When Y4Se3S (Pm-3m) is calculated with GGA-PBEsol, the cell volume V is 179.1 Å³ and the number of formula units Z is 1.
When CaIn2Te (P4/mmm) is calculated with GGA-PBEsol, the volume of the unit cell (12 atoms) is 351.2 Å³.